Computed values

Crystal	Symmetry	Functional	Remark	Result
Ru2WTa	Pmmm, orthorhombic	PET-OMat-S (machine-learned potential)	-	unit cell volume 62.12 Å³; number of formula units Z 1
Os2La	P63/mmc, hexagonal	optB86b-vdW	-	cell volume (Z = 4) 228.5 Å³
manganese monotelluride	Cmcm, orthorhombic	PBEsol	-	volume of the conventional unit cell 165.5 Å³; number of formula units Z 4
Hf2MnNa2Se6	C2/m, monoclinic	r2SCAN+rVV10	-	volume of the conventional unit cell (22 atoms) 529.5 Å³; volume per atom 24.07 Å³
MnBe2Si	I-4m2	r2SCAN	-	cell volume V (Z = 2) 78.00 Å³; volume per atom 9.750 Å³
Pd2Gd2O7	Imma, orthorhombic	r2SCAN	-	unit cell volume 533.7 Å³; number of atoms in the cell 44
lithium strontium hexafluoroaluminate	P-31c, trigonal	revPBE+D3	-	volume of the unit cell 237.1 Å³; number of formula units Z 2; volume per atom 13.17 Å³
Zr2ScB4N	R3m, rhombohedral	r2SCAN	-	cell volume (hexagonal axes, Z = 3) 254.4 Å³
Pt2ScLu	Cmcm, orthorhombic	PBE	-	cell volume V 306.7 Å³; number of atoms in the cell 16
WFeHg2O6	P-1, triclinic	r2SCAN+U	-	cell volume V 122.1 Å³; number of atoms in the cell 10
BaMgF4	Cmcm	r2SCAN+SOC	-	cell volume (24 atoms) 340.8 Å³
A15 OsNb3	Pm-3n, cubic	SevenNet-0 (machine-learned potential)	-	unit cell volume 139.0 Å³; number of formula units Z 2
Zr4MgSr3O12	P-42m, tetragonal	SevenNet-l3i5 (machine-learned potential)	-	conventional cell volume (20 atoms) 278.6 Å³
Ti3Te2Se	R32, rhombohedral	r2SCAN	-	unit cell volume (hexagonal axes, 18 atoms) 358.4 Å³
Ti2Cu2O5	P-1, triclinic	r2SCAN	-	conventional cell volume (Z = 1) 141.1 Å³
bismuth selenide bromide	P63mc, hexagonal	PET-OMAD-S+D3(BJ) (machine-learned potential)	-	volume of the unit cell 173.4 Å³; number of atoms in the cell 6; volume per atom 28.90 Å³
AgPtZrMg	F-43m, cubic	LDA	-	volume of the conventional unit cell 273.5 Å³; number of formula units Z 4
Hg8Pd5Te2	P-4m2, tetragonal	r2SCAN+rVV10	-	cell volume 664.2 Å³; number of formula units Z 2; volume per atom 22.14 Å³
Pb3CdS3Se	R3m, rhombohedral	r2SCAN	-	conventional cell volume (hexagonal axes) 790.8 Å³; number of atoms in the cell 24
NbHfS4	P-6m2	r2SCAN+D3(BJ)	-	unit cell volume 125.2 Å³; number of atoms in the cell 6; volume per atom 20.86 Å³
BiLiRb2Cl6	P4/mmm, tetragonal	PET-OMat-S (machine-learned potential)	-	unit cell volume (Z = 1) 323.7 Å³
ZrHf3S5Se3	Cm, monoclinic	PBE+D3(BJ)	-	volume of the unit cell 546.6 Å³; number of formula units Z 2
Mn2S3	R-3c	MACE-MPA-0 (machine-learned potential)	-	cell volume (hexagonal axes) 488.2 Å³; number of formula units Z 6
Nb7Pt	P4/mmm	optB88-vdW	-	unit cell volume (Z = 1) 143.1 Å³; volume per atom 17.88 Å³
Si9C	Imm2, orthorhombic	GFN1-xTB (tight binding)	-	cell volume (20 atoms) 388.0 Å³
orthorhombic perovskite lanthanum gallium oxide	-	PBE	-	volume of the conventional unit cell 245.0 Å³; number of atoms in the cell 20
C6H11NO4	C2, monoclinic	r2SCAN+rVV10	-	unit-cell volume 713.7 Å³; number of atoms in the cell 88; volume per atom 8.110 Å³
tin(IV) oxide	P6222, hexagonal	MACE-MPA-0 (machine-learned potential)	-	volume of the unit cell (9 atoms) 206.6 Å³; volume per atom 22.96 Å³
TaInCr2O6	R3, rhombohedral	HISS	doubtful: this method may have relaxed the cell to another structure than the given one	unit cell volume (hexagonal axes) 348.4 Å³; number of atoms in the cell 30; volume per atom 11.61 Å³
Ge3C	P-4m2, tetragonal	LDA	-	conventional cell volume 66.04 Å³; number of atoms in the cell 4
YVO4	I41/amd	LDA	-	conventional cell volume 305.8 Å³; number of formula units Z 4
Cu5Ag	P4/mmm, tetragonal	MACE-MPA-0 (machine-learned potential)	-	unit cell volume 78.46 Å³; number of formula units Z 1; volume per atom 13.08 Å³